DFT results

TmLiSe2 (R-3m, No. 166) was studied in PBEsol, where its unit cell volume (hexagonal axes, 12 atoms) equals 261.4 Å³ and its volume per atom equals 21.78 Å³.